r2SCAN+rVV10 predicts that Cs5BiO [Immm] has an electron effective mass m* of 0.22 mₑ.

r2SCAN+U+rVV10 gives MnF5 [P2_1] an electron effective mass m* of 7.00 mₑ.

DFT-HSE06 predicts that MgCdO2 [I-42d] has an electron effective mass m* of 0.30 mₑ.

r2SCAN+rVV10 predicts that AuCl [P4_2/ncm] has an electron effective mass m* of 1.10 mₑ.

DFT-r2SCAN predicts that Sr2Pa(SH)S4 [Cmc2_1] has an electron effective mass m* of 11.00 mₑ.

DFT-r2SCAN gives perovskite KMgF3 [Pm-3m] an electron effective mass m* of 0.53 mₑ.

DFT (LDA) predicts that ZrSn2S3Se3 [P3m1] has an electron effective mass m* of 0.52 mₑ.

LDA+U gives Sr2AlAsO6 [Fm-3m] an electron effective mass m* of 0.33 mₑ.

vdW-DF3-opt1 gives Mg3Zn3Se5Te [P3m1] an electron effective mass m* of 0.13 mₑ.

r2SCAN+rVV10 predicts that LaAg3Se3 [R-3] has an electron effective mass m* of 0.21 mₑ.

HISS gives Ag2AlAsS4 [P1] an electron effective mass m* of 0.57 mₑ.

DFT-r2SCAN predicts that Na2BaHfF8 [P2/m] has an electron effective mass m* of 0.74 mₑ.

TM gives GaAl2B2P5 [Imm2] (remark: doubtful) an electron effective mass m* of 0.36 mₑ.

DFT-r2SCAN gives Ba2WO5 [C2/c] an electron effective mass m* of 0.85 mₑ.

r2SCAN+D3(BJ) predicts that LiYI4 [C2/m] has an electron effective mass m* of 0.79 mₑ.

r2SCAN+rVV10 gives Ba2BeUS5 [Cmc2_1] an electron effective mass m* of 10.00 mₑ.

DFT-r2SCAN gives Ho5ErN6 [C2/m] an electron effective mass m* of 0.19 mₑ.

DFT-r2SCAN gives Rb2(O2)F2 [P2_1/c] an electron effective mass m* of 18.00 mₑ.

DFT-PBEsol gives GeSi11 [P-4m2] (remark: doubtful) an electron effective mass m* of 0.26 mₑ.

HSEsol predicts that AgBiW2O8 [P-1] has an electron effective mass m* of 0.94 mₑ.

DFT-HSE06 predicts that CsK5P2 [P3m1] (lattice fixed to that of RbK5P2) has an electron effective mass m* of 0.20 mₑ.

DFT-HSE06 gives Hg2Cd2Se2TeS [P1] an electron effective mass m* of 0.06 mₑ.

r2SCAN+U gives MgCr3O9 [Cc] an electron effective mass m* of 8.70 mₑ.

SCAN predicts that Zn3Cd2S2Te3 [Cm] has an electron effective mass m* of 0.11 mₑ.

r2SCAN+U gives MgGaCrO4 [P4122] an electron effective mass m* of 2.90 mₑ.

DFT-r2SCAN gives Cs2KH6N3 [Cm] an electron effective mass m* of 0.42 mₑ.

DFT-r2SCAN gives Rb2NaCrH6 [Fm-3m] an electron effective mass m* of 0.92 mₑ.

r2SCAN+rVV10 predicts that Ba2SrCaSb2O [Immm] has an electron effective mass m* of 0.22 mₑ.

DFT-PBEsol predicts that MgZnSe2 [R3m] has an electron effective mass m* of 0.12 mₑ.

r2SCAN+D3(BJ) gives LiIrS2 [P-3m1] an electron effective mass m* of 0.57 mₑ.

DFT-r2SCAN gives Al2CS [P-4m2] an electron effective mass m* of 0.27 mₑ.

rSCAN gives elpasolite Cs2NaYbCl6 an electron effective mass m* of 1.28 mₑ.